With PET-OMAD-S (machine-learned potential), we obtain for Hg2 S1 Se1 (space group I-42d) a cell volume V of 432.2 Å³ and a number of formula units Z of 4.

Calculations on Ca1 Nb1 O3 (space group P-1) with r2SCAN yield a unit cell volume (Z = 2) of 130.4 Å³.

Calculations on PbSn2Se2Te (space group P3m1) with BEEF-vdW yield a conventional cell volume of 187.4 Å³, a number of atoms in the cell of 6 and a volume per atom of 31.24 Å³.

With r2SCAN, we obtain for C15 HfFe2 a unit cell volume (Z = 8) of 347.5 Å³ and a volume per atom of 14.48 Å³.